Calculated properties

compound; space group; method; remark; result; experimental value
amorphous Hf46Al44La5Si5 oxynitride with 5% N; -; r2SCAN+rVV10; a learned potential made the glass; "vibrational entropy at 300 K 2.09 k_B per atom; zero-point energy 78.3 meV/atom"; -
C40 vanadium disilicide (VSi2); No. 181; PBEsol+DMFT; -; electronic heat capacity coefficient γ 6.885 mJ/(mol K²); Sommerfeld coefficient 6.06 mJ/(mol K²) (low-temperature specific heat)
amorphous Sn0.57In0.2Si0.14Zn0.09Ox; -; r2SCAN+rVV10; a learned potential made the glass; "vibrational entropy at 300 K 2.38 k_B per atom; zero-point energy 71.8 meV/atom"; -
AgCr(PO4)2; No. 2; r2SCAN+U; -; "vibrational entropy (50 K) 14 J/(mol K); vibrational entropy (100 K) 49 J/(mol K); vibrational entropy (200 K) 127 J/(mol K); vibrational entropy (298 K) 198 J/(mol K); vibrational entropy (600 K) 360 J/(mol K); vibrational entropy (1000 K) 500 J/(mol K)"; -
CaPt3Sn2; No. 191; r²SCAN; -; "energy above hull 169 meV/atom; cohesive energy 4.91 eV/atom; states at Fermi level 0.61 per eV per atom; unenhanced Sommerfeld coefficient 8.64 mJ/(mol K²); density 11.65 g/cm³; formation energy with spin-orbit coupling -0.604 eV/atom"; -
Nb2PdTe5; C2/m; r2SCAN+rVV10; -; "energy above hull 18 meV/atom; cohesive energy 4.31 eV/atom; states at Fermi level 0.34 per eV per atom; unenhanced Sommerfeld coefficient 6.40 mJ/(mol K²); density 7.53 g/cm³; formation energy with spin-orbit coupling -0.489 eV/atom"; -
FeTa2F12; No. 2; r2SCAN+U+rVV10; -; "isochoric heat capacity (50 K) 81 J/(mol K); isochoric heat capacity (100 K) 166 J/(mol K); isochoric heat capacity (200 K) 260 J/(mol K); isochoric heat capacity (298 K) 306 J/(mol K); isochoric heat capacity (600 K) 352 J/(mol K); isochoric heat capacity (1000 K) 366 J/(mol K)"; -
NbPtSe5; Cmcm; r2SCAN+rVV10; -; "energy above hull 31 meV/atom; cohesive energy 4.39 eV/atom; states at Fermi level 0.19 per eV per atom; unenhanced Sommerfeld coefficient 3.15 mJ/(mol K²); density 7.15 g/cm³; formation energy with spin-orbit coupling -0.613 eV/atom"; -
Ti6Mn5Co; No. 71; r²SCAN; -; "energy above hull 13 meV/atom; cohesive energy 4.25 eV/atom; states at Fermi level 0.69 per eV per atom; unenhanced Sommerfeld coefficient 19.6 mJ/(mol K²); density 6.38 g/cm³"; -
Y4Bi3P; No. 65; r2SCAN+rVV10; -; "energy above hull 61 meV/atom; cohesive energy 4.84 eV/atom; states at Fermi level 0.13 per eV per atom; unenhanced Sommerfeld coefficient 2.40 mJ/(mol K²); density 7.28 g/cm³; formation energy with spin-orbit coupling -1.257 eV/atom"; -
NiRuSb6; C2/m; r²SCAN; -; "energy above hull 0.0 meV/atom; cohesive energy 3.49 eV/atom; states at Fermi level 0.014 per eV per atom; unenhanced Sommerfeld coefficient 0.24 mJ/(mol K²); density 7.52 g/cm³; formation energy with spin-orbit coupling -0.208 eV/atom"; -
CdZn4Se5; I-4m2; r²SCAN; -; "isochoric heat capacity (50 K) 88 J/(mol K); isochoric heat capacity (100 K) 171 J/(mol K); isochoric heat capacity (200 K) 224 J/(mol K); isochoric heat capacity (298 K) 238 J/(mol K); isochoric heat capacity (600 K) 246 J/(mol K); isochoric heat capacity (1000 K) 248 J/(mol K)"; -